Formula  Space group  Theory  Unit cell volume [Å³]  Number of formula units Z
V4AlZn5  P1  r2SCAN  137.2  1